Compound; Symmetry; Case; Theory; Result
Zn2CuRh; P4/mmm; -; r2SCAN; "rhodium 4d density of states at the Fermi energy per eV per rhodium atom 0.29; copper 3d density of states at the Fermi energy per eV per copper atom 0.034; zinc 3d density of states at the Fermi energy per eV per zinc atom 0.006"
Co7H4P6O24; P-1; -; r²SCAN+U; largest sphere-integrated spin magnetic moment 2.65 μ_B
RuMo3Nb4; Pmmm; +2% biaxial strain in the (001) plane; LDA (VWN); density of states within about 0.2 eV of the Fermi energy 0.624 states/eV per atom
PdRhSr6; C2/m; -; r²SCAN+rVV10; enthalpy of formation -0.24 eV/atom
TaLaN2O; Fmmm; +1.5% uniaxial strain along [100]; r2SCAN; "longest O bond length in the first coordination shell 2.065 Å; average Poisson strain -0.311 %"
Heusler Ru2MnGa; Fm-3m; -; r2SCAN; "relative change in magnetic moment per unit volumetric strain, (dM/M)/(dV/V) 1.37; bulk modulus under hydrostatic loading 224 GPa"
Ag2Cu5; I4/mmm; -; r2SCAN; "copper 3d density of states at the Fermi energy per eV per copper atom 0.093; silver 4d density of states at the Fermi energy per eV per silver atom 0.043"
RhNiMo2; Pmmn; -; r2SCAN; "⟨V_Bader⟩(Mo) 13.6 Å3; ⟨V_Bader⟩(Ni) 11.8 Å3; ⟨V_Bader⟩(Rh) 15.7 Å3"